DFT results

Cu$_3$SbSe$_3$ in P2$_1$2$_1$2$_1$ | r2SCAN+rVV10 | maximum acousto-optic figure of merit M$_2$ for longitudinal waves: 515.78 10⁻¹⁵ s³/kg | max. Brillouin FOM (n⁷p²/ρv): 13165.5 10⁻⁹ m² s/kg | pressure coefficient of the mean refractive index: 74.50 10⁻³ per GPa | max. stress optical coefficient (SOC): 65.7 per TPa